Computed values

formula; space group; method; remark; net moment [μB/formula unit]
intermetallic GdCd3; P63/mmc, hexagonal; HLE17; other calculations of this phase find no net moment; 7.33